Simulation summary

crystal  symmetry  case  theory  remark  result
TiCa2O4 (111)  Fddd  Ca-terminated, with O beneath, from the bulk band edges  DFT-r2SCAN  -  surface ionization potential (IP) 4.55 eV
PdSi(001)/Si(111) contact with B dopant atoms on interfacial Si sites  -  1.3×10¹⁴ per cm²  DFT-r2SCAN  an idealized interface; this method failed its lab check  impurity energy at the interface relative to the Si interior -0.48 eV; interfacial segregation energy relative to bulk PdSi -1.12 eV; partitioning energy (bulk PdSi minus bulk Si) 0.64 eV
La3IrSn2  Pnma  -  DFT-r2SCAN  -  Sn 5s PDOS per atom integrated over occupied states 1.4; DOS-weighted average of E − EF over occupied Sn 5s states -7.28 eV; Sn 5p PDOS per atom integrated over occupied states 2.9; DOS-weighted average of E − EF over occupied Sn 5p states -1.82 eV
WVO4  C2/m  -  r²SCAN+U  -  K0 162 GPa
IrNi3Co6  P2_1/m  -  DFT-r2SCAN  -  total DOS at the Fermi energy calculated with SOC 0.62 per eV per atom; binding energy per atom relative to free atoms (SOC included) 4.80 eV/atom
BiBa8Sb3I4  R-3m  -  r²SCAN+rVV10  -  mean Bader basin volume V_Bader of Ba 31.6 Å3; mean Bader basin volume V_Bader of Bi 61.8 Å3; mean Bader basin volume V_Bader of Sb 60.1 Å3; mean Bader basin volume V_Bader of I 58.0 Å3
SbB4N5  I-4  -  DFT-r2SCAN  -  lowest zone-center optical phonon frequency (negative if imaginary) -50.95 cm⁻¹
YScWN4  Pnma  -  DFT-r2SCAN  -  mean atomic volume 14.3 A^3/atom
monoclinic ZrO2  P21/c  Ge on Zr's site next to N on O's site  DFT-HSE06  Ge_Zr–N_O(+5) has rearranged away from the named sites  binding energy of the complex ((Ge_Zr-N_O)^••••• formed from Ge_Zr^× + N_O^•••••, positive = bound) 1.61 eV
AuAsSe  Pca2_1  -  AMSET without the carriers' screening of phonons (r²SCAN's bands fitted to HSE06's, with spin-orbit coupling)  -  μn at 600 K from AMSET 255 cm²/Vs; Seebeck coefficient calculated with AMSET at 600 K and an electron concentration of 10¹⁹ cm⁻³ -321 uV/K; electron drift mobility along the second-best axis at T = 600 K from AMSET 199 cm²/Vs; 1/τ_POP (electrons, pure crystal, 600 K) 17.1 per ps; fraction of electron scattering due to polar phonons in the pure crystal at 600 K 86 %; electron conductivity σn at 600 K (10¹⁹ electrons/cm³, AMSET) 272 S/cm
C3H14FInN2O6P2  P-1  -  r²SCAN+rVV10  -  E_above_hull 59 meV per atom; cohesive energy (E_coh) 4.20 eV/atom; density ρ 2.40 g/cm^3
Sc5C3N  P6_3mc  -  BEEF-vdW  -  mean atomic volume 15.8 A^3/atom
Zn11CuLa  C2/m  -  DFT-r2SCAN  -  C_abs/V of a small sphere in water (400–700 nm) 10 μm²/μm³; C_abs/V of a small sphere in water (700–1350 nm) 3.4 μm²/μm³
BaLaAuSeS2  Cmcm  electrons  HSE06 with spin–orbit coupling  -  Seebeck coefficient S at T = 900 K and doping concentration 1e+18 cm⁻³ -669 uV/K; Seebeck coefficient S at T = 900 K and doping concentration 1e+19 cm⁻³ -471 uV/K; Seebeck coefficient S at T = 900 K and doping concentration 1e+20 cm⁻³ -277 uV/K; Seebeck coefficient S at T = 900 K and doping concentration 1e+21 cm⁻³ -104 uV/K
BiInK2I6  R3  -  DFT-PBEsol  -  average electron effective mass 0.28 m_0
Sn3ZnHf5  P6_3/mcm  -  DFT-r2SCAN  -  ε2^inter(3 eV) 15; ε2^inter(5 eV) 11
alpha-AlLi5O4  -  Fe-for-Li substitution, site 8c at 0.17 0.62 0.61, in the growth that favours it most  r²SCAN with HSE06 band edges  -  charge-state +2 formation energy (EF at the VB maximum) -3.92 eV; charge-state +1 formation energy (EF at the VB maximum) -2.01 eV; charge-state 0 formation energy (EF at the VB maximum) 2.52 eV; charge-state -1 formation energy (EF at the VB maximum) 8.53 eV; charge-state -2 formation energy (EF at the VB maximum) 16.00 eV
Sr3SbN  P63/mmc  at 600 K  r²SCAN+rVV10  -  cubic anharmonicity of the forces at classical thermal amplitudes as a percentage of the harmonic term 21; percent of heat-carrying phonon scattering due to four-phonon processes 22; percentage of lattice thermal conductivity from wave-like tunnelling 12
Ba2Ag2HfSe5  C2/m  -  r²SCAN+rVV10 shifted to the HSE06 gap  -  theoretical absorption onset relative to the band gap 0.40 eV; absorption threshold for vertical transitions at α = 10 μm⁻¹ 2.57 eV; direct absorption coefficient at 589 nm 3.3 per μm; ideal solar conversion efficiency of a 0.5 micron thick PV cell without phonon-assisted absorption 16.6 %
CoLa2Sr  R-3m  -  DFT-r2SCAN  -  shear modulus μ 7.1 GPa; E-modulus 19.2 GPa; Poisson ratio 0.35; density ρ 4.74 g/cm^3; bulk modulus (K) 20.9 GPa; Ranganathan–Ostoja-Starzewski anisotropy index 1.8
Ag2HgSnSe2S2  Fmm2  -  r²SCAN+rVV10  -  distance between the nearest tin and sulfur atoms 2.43 Å; distance between the nearest silver and sulfur atoms 2.50 Å; distance between the nearest tin and selenium atoms 2.54 Å; distance between the nearest mercury and sulfur atoms 2.60 Å
NpHg2O4  P-1  at 300 K  r²SCAN+rVV10  -  lattice thermal conductivity κL 2.8 W/(m·K); lattice thermal conductivity κl in the absence of isotopic disorder 2.8 W/(m·K); phonon thermal conductivity for a grain size of 100 nm 2.4 W/(m·K); thermal diffusivity of the lattice 1.3 mm²/s; volumetric specific heat at constant volume 2.14 MJ/(m³ K); heat-capacity-weighted anharmonic phonon linewidth as a percentage of frequency 3.5
Dy4Si2O7S3  I41/amd  -  DFT-r2SCAN  -  S 3p PDOS per atom integrated over occupied states 4.8; centroid of the occupied S 3p PDOS (E_VBM = 0) -1.68 eV
NaZn13-type Cu13Ba  -  -  DFT-r2SCAN  -  elastic constant C11 168 GPa; elastic constant C12 82.6 GPa; elastic constant C44 40.7 GPa
Na3SnO3(NH2)  P-1  -  DFT-HSE06  -  theoretical VBM–CBM gap 3.96 eV
Sn3GeO8  Immm  N-for-O substitution, site 4h at 0 0.2 0.5  DFT-HSE06  -  ZPL energy for hole capture by the -1 charge state 2.24 eV; structural relaxation energy after a defect of charge -1 captures a hole 1.11 eV; average vibrational quantum for hole capture by a center of charge -1 60 meV; lower-bound estimate of the Huang–Rhys parameter S for hole trapping in charge state -1 18.6; classical barrier ΔEb for non-radiative hole capture in the -1 charge state 0.28 eV; vertical emission energy for radiative hole capture by the -1 state 1.12 eV
CuPt2Ni9  P4/mmm  -  r²SCAN with spin–orbit coupling  -  orbital magnetic moment of copper with spins along c 0.005 μB; orbital moment μL of Cu for spins parallel to the a axis 0.004 μB
CsMnO2  C2/c  -  DFT-HSE06  -  theoretical VBM–CBM gap 3.74 eV
InPd6Sb2  P-62m  -  DFT-r2SCAN  -  N(EF) 0.18 per eV per atom
NdOCl  P4/nmm  interstitial O  r²SCAN with HSE06 band edges  4f levels left out  ε(0/2+) − Ev 0.70 eV; Ec − ε(0/2+) 5.37 eV; ε(−/0) − Ev 3.17 eV; Ec − ε(−/0) 2.90 eV; ε(2−/−) − Ev 3.38 eV; Ec − ε(2−/−) 2.68 eV
Ge2SSe3  Pm  -  r²SCAN+rVV10  doubtful: the gap is so narrow that the bands may be crossed or inverted  theoretical VBM–CBM gap 0.06 eV
Al2Cu5Au  I4/mmm  -  optPBE-vdW  -  formation energy per atom -0.17 eV/atom